Within r²SCAN+U, Sr₃ZnCoO₆ (P-1, no. 2) is found to have an effective density of valence states at 300 K of 2.7e+20 per cm³, a distance to the next valence band of its spin of 0.00 eV and a distance to the valence top of the other spin of 0.02 eV.
Ag₂NiPdF₆ (P-1, no. 2) was studied in r²SCAN+U, where its effective density of valence states at 300 K equals 5e+20 per cm³, its distance to the next valence band of its spin equals 0.10 eV and its distance to the valence top of the other spin equals 0.00 eV.
Within r²SCAN+U+rVV10, Li2SrMnBr6 (R3) is found to have an effective density of valence states at 300 K of 5.5e+20 per cm³, a distance to the next valence band of its spin of 0.00 eV and a distance to the valence top of the other spin of 0.36 eV.
Within r²SCAN+U, Ba₂MnV₂O₈(OH) (P2₁/m, no. 11) is found to have an effective density of valence states at 300 K of 2.2e+20 per cm³, a distance to the next valence band of its spin of 0.42 eV and a distance to the valence top of the other spin of 1.03 eV.
Tl₂Zn₃RhF₁₂ (C2/m, no. 12) was studied in DFT (r2SCAN), where its effective density of valence states at 300 K equals 1.5e+20 per cm³, its distance to the next valence band of its spin equals 0.26 eV and its distance to the valence top of the other spin equals 0.01 eV.
Within r²SCAN+U, AcMo(BO₃)₂ (R-3, no. 148) is found to have an effective density of valence states at 300 K of 2e+20 per cm³, a distance to the next valence band of its spin of 0.09 eV and a distance to the valence top of the other spin of 1.59 eV.
Within r²SCAN+rVV10, Pa₃TeBr₇ (P3m1, no. 156) is found to have an effective density of valence states at 300 K of 9.5e+20 per cm³, a distance to the next valence band of its spin of 0.00 eV and a distance to the valence top of the other spin of 1.69 eV.
Within r²SCAN+rVV10, C₆H₆CuN₈O₄ (P2₁/c, no. 14) is found to have an effective density of valence states at 300 K of 1.8e+21 per cm³, a distance to the next valence band of its spin of 0.00 eV and a distance to the valence top of the other spin of 0.55 eV.
Within r²SCAN+U, LiVP₂O₇ (P2₁, no. 4) is found to have an effective density of valence states at 300 K of 5.4e+20 per cm³, a distance to the next valence band of its spin of 0.00 eV and a distance to the valence top of the other spin of 1.70 eV.
Within r²SCAN+rVV10, Cs₂Ac₂US₆ (C2/m, no. 12) is found to have an effective density of valence states at 300 K of 5e+20 per cm³, a distance to the next valence band of its spin of 0.08 eV and a distance to the valence top of the other spin of 1.50 eV.